{"compound": "orthorhombic MgCdZn2Te4", "space_group": "Amm2", "method": "PBEsol", "mh* (harmonic average over directions) [m₀]": 0.216, "Hill shear modulus [GPa]": 17.09, "Young's modulus E in the Hill approximation [GPa]": 45.37, "Poisson's ratio νH in the Hill approximation": 0.328, "polycrystalline longitudinal sound velocity [km/s]": 3.562}
{"compound": "triclinic C8H13BaCoNO10", "space_group": "P-1", "method": "HSE06", "magnitude of the largest Co magnetic moment within atomic spheres [Bohr magnetons]": 2.58}
{"compound": "monoclinic ZnBeTe2", "space_group": "Cm", "method": "r2SCAN+rVV10", "hull distance [meV per atom]": 27, "cohesive energy of the solid [eV atom⁻¹]": 3.12, "density ρ [g cm⁻³]": 5.43, "formation enthalpy with spin-orbit coupling [eV atom⁻¹]": -0.461}
{"compound": "orthorhombic Mg2Zn3Se4Te", "space_group": "Imm2", "method": "r2SCAN", "calculated Eg^dir [eV]": 1.883}
{"compound": "tetragonal LaCu2Ag2", "space_group": "I4/mmm", "method": "r2SCAN", "E_f [eV atom⁻¹]": -0.13}
{"compound": "AgP2", "space_group": "P21/c", "system": "holes", "method": "HSE06 + spin-orbit coupling", "Seebeck coefficient at 300 K and a carrier concentration of 1e+18 cm⁻³ [μV/K]": 400, "Seebeck coefficient at 300 K and a carrier concentration of 1e+19 cm⁻³ [μV/K]": 209, "Seebeck coefficient at 300 K and a carrier concentration of 1e+20 cm⁻³ [μV/K]": 81, "Seebeck coefficient at 300 K and a carrier concentration of 1e+21 cm⁻³ [μV/K]": 40}
{"compound": "a-O-Al-Hf (25 at.% Al and 12.5 at.% Hf, balance O)", "system": "interstitial sodium (Na_i), mean over sites", "method": "r2SCAN", "remark": "the same calculation in HSE06 failed its lab check; a learned potential made the glass", "(+/0) level relative to the valence band maximum [eV]": 4.29}
{"compound": "CrTe3Se8", "space_group": "P-3m1", "method": "LDA", "remark": "doubtful: it includes the strain energy of another functional's geometry", "E_f [eV atom⁻¹]": -0.08}
{"compound": "tetragonal WOI3", "space_group": "P42/mnm", "method": "r2SCAN+U+rVV10", "hull distance [meV per atom]": 17, "density ρ [g cm⁻³]": 6.32}
{"compound": "Sn2S3Te", "space_group": "P-3m1", "method": "SevenNet-0+D3(BJ) (machine-learned potential)", "volume per atom [Å^3/atom]": 23.8}
{"compound": "cubic Cs2NaNdI6", "space_group": "Fm-3m", "method": "r2SCAN+rVV10", "remark": "4f levels left out", "hull distance [meV per atom]": 27, "density ρ [g cm⁻³]": 4.30, "formation enthalpy with spin-orbit coupling [eV atom⁻¹]": -1.658}
{"compound": "KMgScS3", "space_group": "P21/m", "method": "HSE06", "calculated band gap [eV]": 3.26}
{"compound": "Ag2CdZn3Ga2S8", "space_group": "P1", "system": "holes", "method": "r2SCAN + spin-orbit coupling", "maximum power factor per unit relaxation time (PF/τ) for Seebeck magnitudes ≥ 100 μV/K at 300 K [×10¹⁰ W/(m K² s)]": 9.5}
{"compound": "monoclinic K3InPu2S6", "space_group": "C2/m", "method": "HSE06", "calculated band gap [eV]": 2.23}
{"compound": "Sc2Rh5P2", "space_group": "P4/mmm", "method": "r2SCAN+rVV10, for the best-conducting or the mean polarisation", "remark": "above a zero of ε1 at 0.84 eV that is too damped to count", "lowest plasmon energy ħω_p (highest-conductivity or averaged polarization) [eV]": 18.05}
{"compound": "LiLaO2", "space_group": "P21/c", "system": "holes", "method": "r2SCAN + spin-orbit coupling", "Seebeck coefficient at 600 K and a carrier concentration of 1e+18 cm⁻³ [μV/K]": 744, "Seebeck coefficient at 600 K and a carrier concentration of 1e+19 cm⁻³ [μV/K]": 546, "Seebeck coefficient at 600 K and a carrier concentration of 1e+20 cm⁻³ [μV/K]": 350, "Seebeck coefficient at 600 K and a carrier concentration of 1e+21 cm⁻³ [μV/K]": 168}